First-principles data

| formula | space group | case | method | result |
|---|---|---|---|---|
| tetragonal strontium iron rhenium oxide | - | (001) surface plane, Sr₂O₂-terminated, with FeReO₄ beneath | DFT-r2SCAN | workfunction 2.09 eV |
| Ho₄Ni₂InGe₄ | C2/m, monoclinic | - | DFT-r2SCAN | shortest Ni–Ge bond length 2.36 Å; shortest In–Ge bond length 2.83 Å; shortest Ho–Ge bond length 2.89 Å |